With Boltzmann equation in r2SCAN, we obtain for La2ThO4Se in P4/mmm (temperature: 300) an average lattice thermal conductivity at 300 K from the Boltzmann transport equation with r2SCAN of 6.94 W m⁻¹ K⁻¹.
Calculations on SmSI in R3̄m with Boltzmann equation in r2SCAN+rVV10 yield an average lattice thermal conductivity at 300 K from the Boltzmann transport equation with r2SCAN of 2.20 W m⁻¹ K⁻¹, a minimum over directions of the lattice thermal conductivity κl at 300 K from r2SCAN Boltzmann transport of 0.73 W m⁻¹ K⁻¹, a wave-like tunneling fraction of the lattice thermal conductivity at 300 K from the Boltzmann transport equation with r2SCAN of 3 %, a mode-averaged phonon linewidth normalized by frequency at 300 K in r2SCAN with van der Waals corrections of 1.7 % and a maximum-to-minimum directional phonon thermal conductivity ratio at 300 K from vdW-corrected r²SCAN of 4.0.
With Boltzmann equation in r2SCAN, we obtain for BaN₃Cl in P2₁/m an average lattice thermal conductivity at 300 K from the Boltzmann transport equation with r2SCAN of 1.81 W m⁻¹ K⁻¹.
With Boltzmann equation in r2SCAN, we obtain for LuNaSi in F4̄3m (temperature: 300, grain: 50) an average lattice thermal conductivity at 300 K from the Boltzmann transport equation with r2SCAN of 13.28 W m⁻¹ K⁻¹ and a lattice thermal conductivity κL at 300 K with 50 nm grains (r2SCAN) of 3.4 W m⁻¹ K⁻¹.
Calculations on SrMg2Al2N4 in P4/m (temperature: 300) with Boltzmann equation in r2SCAN yield an average lattice thermal conductivity at 300 K from the Boltzmann transport equation with r2SCAN of 9.15 W m⁻¹ K⁻¹, a r2SCAN phonon thermal conductivity κph in the direction of poorest heat conduction at 300 K of 5.97 W m⁻¹ K⁻¹, a r2SCAN anisotropy ratio (max/min) of the lattice thermal conductivity κL at 300 K of 2.6, a mean relative phonon linewidth at 300 K (r2SCAN) of 0.9 % and a wave-like tunneling fraction of the lattice thermal conductivity at 300 K from the Boltzmann transport equation with r2SCAN of 4 %.
With Boltzmann equation in r2SCAN+rVV10, we obtain for ZrNI in P21/c (temperature: 300) an average lattice thermal conductivity at 300 K from the Boltzmann transport equation with r2SCAN of 5.89 W m⁻¹ K⁻¹.
With Boltzmann equation in r2SCAN, we obtain for Th₂COCl₂ in P4̄m2 (temperature: 300) an average lattice thermal conductivity at 300 K from the Boltzmann transport equation with r2SCAN of 4.19 W m⁻¹ K⁻¹.
Calculations on NbO₂Br₂ in P1̄ (temperature: 300) with Boltzmann equation in r2SCAN+rVV10 yield an average lattice thermal conductivity at 300 K from the Boltzmann transport equation with r2SCAN of 2.10 W m⁻¹ K⁻¹, a mode-averaged phonon linewidth normalized by frequency at 300 K in r2SCAN with van der Waals corrections of 5.1 % and a wave-like tunneling fraction of the lattice thermal conductivity at 300 K from the Boltzmann transport equation with r2SCAN of 10 %.